Computed values

formula, space group, theory, result
K3Ag2CeBr9, P-3m1, r2SCAN+rVV10, cell volume (Z = 1) 512.2 Å³
PbCdF6, "R-3, no. 148", DFT-LDA, unit-cell volume (hexagonal axes) 335.2 Å³; number of formula units Z 3
Ti3GeO8, "Pmmm, no. 47", PBEsol+U, unit cell volume (Z = 1) 122.4 Å³
HgTb, "Pm-3m, no. 221", r²SCAN, unit cell volume (Z = 1) 51.13 Å³
SrNiSi2, C2/m, MS-PBEl, cell volume 153.5 Å³; number of atoms in the cell 8; volume per atom 19.19 Å³
In4Al3P2As5, R3m, PET-MAD-S 1.6 (machine-learned potential), "volume of the unit cell (hexagonal axes, 42 atoms) 1060 Å³"
LiNbO2, P63/mmc, r²SCAN, unit cell volume 76.16 Å³; number of formula units Z 2; volume per atom 9.520 Å³
SnGeS2, "Cm, no. 8", MACE-MPA-0 (machine-learned potential), volume of the unit cell 185.9 Å³; number of formula units Z 2; volume per atom 23.24 Å³